Computed values

formula, symmetry, theory, result
HoSbTe, P4/nmm, GGA-PBE, unit cell volume 168.4 Å³; number of formula units Z 2; volume per atom 28.07 Å³
ZrHfSnSe6, P3m1, BEEF-vdW, unit cell volume 256.1 Å³; number of formula units Z 1